Calculated properties

formula & space group & functional & result \\
\hline
Ag5In2F12 & C2/m & r²SCAN & Curie Weiss temperature -0.11 K \\
CeAu4Si2 & Cmmm & r²SCAN & reflectance (450 nm) 48 %; reflectance (550 nm) 53 %; reflectance (633 nm) 54 %; reflectance (650 nm) 55 % \\
LuScO$_{3}$ & P6$_{3}$cm & r²SCAN & shear modulus 76.9 GPa; Young's modulus 200 GPa; Poisson ratio 0.30; density 6.89 g/cm³; hydrostatic bulk modulus 168 GPa; universal anisotropy index 0.13 \\
AgAuF$_{6}$ & P312 & r²SCAN & elastic constant (C11) 43.9 GPa; elastic constant (C12) 27.0 GPa; elastic constant (C13) 39.7 GPa; elastic constant (C33) 73.0 GPa; elastic constant (C44) 24.6 GPa; elastic constant (C15) 7.7 GPa \\